Within HSE06, Mo6RuCo [Pm-3] (remark: doubtful) is found to have a cell volume V (8 atoms) of 118.1 Å³ and a volume per atom of 14.77 Å³. CaC2-type barium carbide was studied in PBEsol, where its cell volume V equals 136.7 Å³, its number of formula units Z equals 2 and its volume per atom equals 22.78 Å³. Within r²SCAN, DyTiSbO6 [P312] is found to have a volume of the conventional unit cell of 112.4 Å³ and a number of formula units Z of 1. Within BEEF-vdW, C10H6O6 [C2/c] is found to have a unit cell volume of 964.3 Å³ and a number of atoms in the cell of 88. Sr3Re2FeO9 [P63mc] was studied in PBE+U, where its unit cell volume (Z = 2) equals 393.0 Å³. Pb2SnS2Se [I4/mmm] was studied in r²SCAN, where its volume of the unit cell (Z = 2) equals 322.1 Å³. AlB7N8 [Cm] was studied in r2SCAN+D3(BJ), where its unit-cell volume equals 305.7 Å³ and its number of formula units Z equals 2. GeSiO4 [P-6m2] was studied in SevenNet-l3i5+D3(BJ) (machine-learned potential), where its unit-cell volume equals 228.4 Å³ and its number of formula units Z equals 2.